At the DD-RSH-CAM level, a hydrogen interstitial in Zn4Se3S (R3m) shows a (+/-) level relative to the valence band maximum of 2.05 eV and a (+/-) level's depth below the conduction band minimum of 1.04 eV.